| formula | space group | method | result |
|---|---|---|---|
| TiNb2Ir5 | Pbam | DFT (r2SCAN) | mean Bader effective charge Q_B of Ti 1.54 e; mean Bader effective charge Q_B of Nb 1.53 e; mean Bader effective charge Q_B of Ir -0.92 e |
| Pd8Te | I4/mmm | DFT (r2SCAN) | mean Bader effective charge Q_B of Pd -0.06 e; mean Bader effective charge Q_B of Te 0.48 e |
| Ca3ZrRh4 | P4/mmm | DFT (r2SCAN) | mean Bader effective charge Q_B of Ca 1.26 e; mean Bader effective charge Q_B of Zr 1.65 e; mean Bader effective charge Q_B of Rh -1.36 e |
| Y4Rh7P6 | Im-3m | DFT (r2SCAN) | mean Bader effective charge Q_B of Y 1.79 e; mean Bader effective charge Q_B of Rh -0.44 e; mean Bader effective charge Q_B of P -0.67 e |
| orthorhombic barium bromide | - | r2SCAN+rVV10 | mean Bader effective charge Q_B of Ba 1.57 e; mean Bader effective charge Q_B of Br -0.79 e |
| C4H11AuBIN2 | P-1 | r2SCAN+rVV10 | mean Bader effective charge Q_B of N -1.46 e; mean Bader effective charge Q_B of H -0.06 e; mean Bader effective charge Q_B of Au 0.16 e; mean Bader effective charge Q_B of B 2.05 e; mean Bader effective charge Q_B of C 0.43 e; mean Bader effective charge Q_B of I -0.33 e |
| Na6Fe2(CO3)4(SO4) | Fddd | r2SCAN+U | mean Bader effective charge Q_B of Na 0.90 e; mean Bader effective charge Q_B of Fe 1.54 e; mean Bader effective charge Q_B of C 2.36 e; mean Bader effective charge Q_B of S 4.03 e; mean Bader effective charge Q_B of O -1.37 e |
| Hf5Fe4Rh | P4/mmm | DFT (r2SCAN) | mean Bader effective charge Q_B of Hf 1.33 e; mean Bader effective charge Q_B of Fe -1.27 e; mean Bader effective charge Q_B of Rh -1.56 e |
| NdCoSi | P4/nmm | DFT (r2SCAN) | mean Bader effective charge Q_B of Nd 1.28 e; mean Bader effective charge Q_B of Co -0.56 e; mean Bader effective charge Q_B of Si -0.72 e |
| ReGa3 | P42/mnm | DFT (r2SCAN) | mean Bader effective charge Q_B of Re -0.63 e; mean Bader effective charge Q_B of Ga 0.21 e |
| C12H10Cl2HgN2 | P-1 | r2SCAN+rVV10 | mean Bader effective charge Q_B of N -1.31 e; mean Bader effective charge Q_B of H 0.09 e; mean Bader effective charge Q_B of Hg 0.92 e; mean Bader effective charge Q_B of C 0.16 e; mean Bader effective charge Q_B of Cl -0.59 e |
| SrSn(AsO4)2 | P-3 | DFT (r2SCAN) | mean Bader effective charge Q_B of Sr 1.72 e; mean Bader effective charge Q_B of Sn 2.69 e; mean Bader effective charge Q_B of As 2.84 e; mean Bader effective charge Q_B of O -1.26 e |